Computed values

## orthorhombic scandium monocarbide (ScC) (#62), dilute Be impurity
r2SCAN results
heat of solution of Be on C's site: 1.87 eV
heat of solution of Be on C's site at saturation: 2.33 eV
change of volume by one atom of Be on C's site: 7.8 Å³